Calculated properties

Mo2OHCl5 (Pm, No. 6) / HSE06+D3 / unit-cell volume (Z = 1) 185.2 Å³ / volume per atom 20.58 Å³
InTi4N3 (R-3m) / r²SCAN / volume of the unit cell (hexagonal axes) 568.3 Å³ / number of formula units Z 6 / volume per atom 11.84 Å³
MnY2Se2S2 (Imma, No. 74) / GGA-PBEsol / unit-cell volume (28 atoms) 695.3 Å³
LiZrPtIn intermetallic (F-43m, No. 216) / r²SCAN / volume of the conventional unit cell (16 atoms) 275.6 Å³ / volume per atom 17.22 Å³
ordered Mg0.5Cd0.5S (I-42d, No. 122) / PET-OMAD-S+D3(BJ) (machine-learned potential) / unit cell volume (16 atoms) 366.3 Å³
scandium manganese silicide Sc5MnSi4 (C2/m, No. 12) / GGA-PBE / volume of the unit cell 724.4 Å³ / number of formula units Z 4
K2Lu3Zn6Ge4 (P-3m1) / r²SCAN / conventional cell volume 331.4 Å³ / number of formula units Z 1 / volume per atom 22.09 Å³
AlTi2N MAX phase / GGA-PBEsol / unit cell volume 102.9 Å³ / number of formula units Z 2 / volume per atom 12.87 Å³
Heusler InCu2Zr / LDA / volume of the conventional unit cell (16 atoms) 246.4 Å³
SnVS2Se2 (Pm, No. 6) / rev-vdW-DF2 / volume of the unit cell 131.6 Å³ / number of formula units Z 1
SrMgCu2Zn2 intermetallic (P-3m1, No. 164) / GGA-PBEsol / unit cell volume 113.4 Å³ / number of formula units Z 1
Al4Te2SeS (Cm) / PET-OMAD-S+D3(BJ) (machine-learned potential) / unit-cell volume 405.5 Å³ / number of formula units Z 2
NbMo5 (Cmmm) / GGA-PBEsol / unit cell volume 187.6 Å³ / number of formula units Z 2
MgPb3SeSTe2 (Pm) / MACE-MPA-0 (machine-learned potential) / unit cell volume (8 atoms) 270.0 Å³
InAgCs2I6 double perovskite / r²SCAN+D3(BJ)+SOC / conventional cell volume (Z = 4) 1654 Å³
FeB-type PtY / RPBE / conventional cell volume 183.4 Å³ / number of formula units Z 4
L21 InAu2Ti / PET-OMAD-S (machine-learned potential) / conventional cell volume 282.0 Å³ / number of formula units Z 4
lead titanium tin oxide Pb3Ti2SnO9 (Cm, No. 8) / GGA-PBE / unit cell volume 438.8 Å³ / number of atoms in the cell 30 / volume per atom 14.63 Å³
magnesium copper silicide MgCu2Si2 (I4/mmm, No. 139) / GGA-PBEsol / cell volume V (Z = 2) 147.6 Å³ / volume per atom 14.76 Å³
tantalum thallium sulfide Ta3Tl2S6 (R32, No. 155) / PET-MAD-S 1.6 (machine-learned potential) / unit-cell volume (hexagonal axes, 33 atoms) 727.2 Å³
FePt4Pd4 (I4/mmm) / EAM (force field) / unit cell volume (18 atoms) 258.8 Å³ / volume per atom 14.38 Å³
PbSi2Ge3 (Cm) / r²SCAN / cell volume V (24 atoms) 583.6 Å³
Sn2Be2P3Sb (C2, No. 5) / HSE / cell volume 343.5 Å³ / number of formula units Z 2 / volume per atom 21.47 Å³
sodium tantalum niobium oxide Na2TaNbO6 (P4/mmm, No. 123) / LDA / unit cell volume 120.3 Å³ / number of formula units Z 1 / volume per atom 12.03 Å³
YTiCu6 (Pmm2) / r²SCAN / unit cell volume 114.8 Å³ / number of atoms in the cell 8
PtAg4In (P-6m2) / MACE-MPA-0 (machine-learned potential) / cell volume V 110.7 Å³ / number of atoms in the cell 6 / volume per atom 18.45 Å³
hafnium tin oxide HfSn3O8 (I-42m, No. 121) / PET-MAD-S 1.6 (machine-learned potential) / unit cell volume 272.8 Å³ / number of atoms in the cell 24
zirconium lead carbide Zr6Pb3C4 (P-6m2, No. 187) / r²SCAN / volume of the conventional unit cell (Z = 1) 233.2 Å³
hexagonal trilithium antimonide / PET-OMAD-S (machine-learned potential) / unit cell volume 153.9 Å³ / number of formula units Z 2
Ti5Ru3 (P4/mmm) / GGA-PBEsol / unit cell volume (Z = 1) 116.7 Å³
Ni2CuIn intermetallic (I-4m2, No. 119) / PET-OMat-S (machine-learned potential) / unit cell volume 106.7 Å³ / number of atoms in the cell 8
Hf8NiCu3 (P4/mmm) / PET-OMat-S (machine-learned potential) / unit cell volume (12 atoms) 222.2 Å³